Computed values

[a dielectric-dependent hybrid + SOC] interface of KSb0.5Ta0.5O3 with strontium titanate, (001) orientation, at the in-plane lattice constant of Sr0.5Pb0.5TiO3: valence-band edge of KSb0.5Ta0.5O3 above that of SrTiO3 = -0.883 eV, calculated Eg(KTa0.5Sb0.5O3) = 5.40 eV, calculated Eg(SrTiO3) = 3.45 eV
[HSE06] Na2Sc2Sb2O in #139: calculated lowest direct bandgap = 0.15 eV